{"compound": "hexagonal Y2ScCu15", "space_group": "P6/mmm", "method": "DFT (r2SCAN)", "cell volume V [Å³]": 256.5, "number of atoms in the cell": 18}
{"compound": "RaSr2PbTe4", "space_group": "Cmmm", "method": "r2SCAN+rVV10", "cell volume V (Z = 2) [Å³]": 620.8}
{"compound": "hexagonal MnNiP", "space_group": "P-62m", "method": "DFT-PBE", "cell volume V [Å³]": 102.9, "number of formula units Z": 3, "volume per atom [Å³]": 11.44}
{"compound": "cubic perovskite NaMgF3", "method": "DFT (r2SCAN)", "cell volume V [Å³]": 58.75, "number of atoms in the cell": 5, "volume per atom [Å³]": 11.75}
{"compound": "orthorhombic SrAg2GaIn", "space_group": "Imm2", "method": "DFT (r2SCAN)", "cell volume V (Z = 2) [Å³]": 236.3}
{"compound": "PdSiO3", "space_group": "Pmma", "method": "HSE06+D3", "cell volume V (10 atoms) [Å³]": 118.4}
{"compound": "monoclinic Sn2Ge3C", "space_group": "Cm", "method": "r2SCAN+SOC", "cell volume V (12 atoms) [Å³]": 264.5}
{"compound": "trigonal CsW2O2N3", "space_group": "P321", "method": "HSEsol", "cell volume V [Å³]": 157.8, "number of formula units Z": 1, "volume per atom [Å³]": 19.73}
{"compound": "orthorhombic Ce7Cu2O16", "space_group": "Fddd", "method": "r2SCAN+U", "cell volume V [Å³]": 2612, "number of formula units Z": 8}
{"compound": "orthorhombic CsOH", "space_group": "Cmc21", "method": "B3LYP", "cell volume V [Å³]": 366.5, "number of atoms in the cell": 12, "volume per atom [Å³]": 30.54}
{"compound": "hexagonal NbPtSi", "space_group": "P63mc", "method": "DFT (LDA)", "cell volume V (Z = 2) [Å³]": 90.09}
{"compound": "cubic Ca3LaPd4", "space_group": "Im-3m", "method": "DFT (r2SCAN)", "cell volume V (Z = 2) [Å³]": 356.8}